First-principles data

Zn2SnGeN4 (Pmn21)
functional: HSE06
magnetization M: 0.0 μ_B/atom

Cr3C2 (Cmcm, No. 63)
functional: r²SCAN
magnetization M: 0.0 μ_B/atom

Zr3AlO (Cmcm)
functional: r2SCAN+rVV10
magnetization M: 0.0 μ_B/atom

Cs2KCrBrCl5 (I4mm)
functional: BLYP
magnetization M: 0.3 μ_B/atom